First-principles data

Q: What does r2SCAN+D3(BJ) give for K4Sb2Zn (R-3m)?
A: The conventional cell volume (hexagonal axes) is 872.7 Å³ and the number of formula units Z is 3.

Q: What does hybrid DFT (HSE06) give for Ca2F6Pb (Immm)?
A: The unit-cell volume (18 atoms) is 268.7 Å³.

Q: What does DFT (r2SCAN) give for WTi3Si2Ge2 (Pmm2)?
A: The volume of the unit cell is 122.8 Å³, the number of atoms in the cell is 8 and the volume per atom is 15.35 Å³.

Task: estimate the CHGNet 0.3.0 (machine-learned potential) result for GeO6Ti2 (C222).
Answer: conventional cell volume (Z = 2) 346.7 Å³

Task: estimate the hybrid DFT (HSE06) result for Mg4O12Si3Ti (P1).
Answer: unit cell volume 218.0 Å³, number of formula units Z 1 and volume per atom 10.90 Å³

Task: estimate the DFT (r2SCAN) result for RbBiSbF7 (Pmn21).
Answer: unit cell volume 352.0 Å³ and number of atoms in the cell 20

Q: What does DFT (r2SCAN) give for Li5O12Ru4 (P2/m)?
A: The unit cell volume (21 atoms) is 219.9 Å³.

Q: What does DFT (r2SCAN) give for Ag2BaMnO6 (P4/nmm)?
A: The volume of the conventional unit cell is 284.2 Å³ and the number of atoms in the cell is 20.

Task: estimate the rVV10 result for P2Se4TiZr3 (Pm).
Answer: unit-cell volume 221.0 Å³, number of formula units Z 1 and volume per atom 22.10 Å³

Task: estimate the DFT (r2SCAN) result for BW4 (C2/m).
Answer: unit cell volume (Z = 4) 278.4 Å³ and volume per atom 13.92 Å³

Q: What does rigid-ion Morse (force field) give for O6SnSr2Zr (Fm-3m)?
A: The cell volume (Z = 4) is 556.5 Å³.

Q: What does DFT (r2SCAN) give for ZrNbMoN5 (P21/c)?
A: The unit cell volume (64 atoms) is 849.3 Å³.